First-principles data

With hybrid DFT (HSE06), we obtain for 3R-tantalum disulfide a hole mass in the heaviest direction of 5.7 m_e, a hole density of states mass of 4.0 m_e and an effective density of valence states at 300 K of 2e+20 per cm³. Calculations on Bi$_{4}$FeS$_{7}$ in C2/m with hybrid DFT (HSE06) yield a hole mass in the heaviest direction of 1.6 m_e, a hole density of states mass of 2.3 m_e and an effective density of valence states at 300 K of 8.6e+19 per cm³. Calculations on Ir$_{3}$S$_{8}$ in R$\bar{3}$ with hybrid DFT (HSE06) yield a hole mass in the heaviest direction of 3.2 m_e, a hole density of states mass of 3.9 m_e and an effective density of valence states at 300 K of 2e+20 per cm³.